Computed values

rock-salt InTe by DFT-PBEsol -> cell volume 231.9 Å³, number of atoms in the cell 8
SnCdMo4B4 [I-42m, #121] by DFT (r2SCAN) -> cell volume (Z = 4) 523.2 Å³, volume per atom 13.08 Å³
Ga5Co4K [P4/nmm, #129] by r²SCAN+rVV10 -> cell volume 342.2 Å³, number of atoms in the cell 20
MAB phase AlMo2B2 by DFT (LDA) -> cell volume (Z = 2) 107.3 Å³, volume per atom 10.73 Å³
K2MgC2O6 [R-3m, #166] by optB86b-vdW -> cell volume (hexagonal axes, 33 atoms) 396.0 Å³, volume per atom 12.00 Å³
TiMn5Ca3Sr3O18 [I-4, #82] by r²SCAN+U -> cell volume 648.0 Å³, number of atoms in the cell 60, volume per atom 10.80 Å³
MoCa2Cl6 [Pmma, #51] by r²SCAN+U+rVV10 -> cell volume 462.8 Å³, number of atoms in the cell 18
HgLa3O2 [P-3m1, #164] by DFT (r2SCAN) -> cell volume 131.2 Å³, number of atoms in the cell 6, volume per atom 21.87 Å³
VNb3S6 [P6322, #182] by r²SCAN+rVV10 -> cell volume (20 atoms) 351.2 Å³
Al2Ni3Mo [P4/mmm, #123] by DFT (r2SCAN) -> cell volume 72.56 Å³, number of formula units Z 1
CrTeBr [C2/m, #12] by rVV10 -> cell volume 323.4 Å³, number of formula units Z 4
fluorite-type SiO2 [Fm-3m, #225] by DFT-PBE -> cell volume 96.12 Å³, number of formula units Z 4
BaBi2O4 [C2/m] by MACE-MPA-0+D3(BJ) (machine-learned potential) -> cell volume (28 atoms) 549.8 Å³
RbScSe2O6 [P63mc, #186] by LAK -> cell volume (20 atoms) 334.6 Å³
Ge3C [P21/m, #11] by PET-OMAD-S (machine-learned potential) -> cell volume 137.8 Å³, number of atoms in the cell 8, volume per atom 17.22 Å³
Ti3TaC2Ge2 [Pmm2, #25] by r²SCAN-L -> cell volume (Z = 1) 114.7 Å³
AgBC4N4 [P-43m] by B1WC -> cell volume 186.2 Å³, number of formula units Z 1
IrCuB [Fddd] by DFT (r2SCAN) -> cell volume 572.6 Å³, number of formula units Z 16
ZnTe [P6422, #181] by DFT-PBE -> cell volume 159.8 Å³, number of formula units Z 3
V2Te9 [C2/c, #15] by rev-vdW-DF2 -> cell volume (44 atoms) 1324 Å³
Ti4CrFe2Cu [R3m] by SevenNet-0 (machine-learned potential) -> cell volume (hexagonal axes, 24 atoms) 322.9 Å³
AuCl [Fm-3m, #225] by revPBE -> cell volume (Z = 4) 184.7 Å³, volume per atom 23.09 Å³
BaSrCrRuO6 [F-43m] by DFT (r2SCAN) -> cell volume 486.0 Å³, number of formula units Z 4, volume per atom 12.15 Å³
HfZrPb2O6 [Pmm2, #25] by optB88-vdW -> cell volume 146.5 Å³, number of formula units Z 1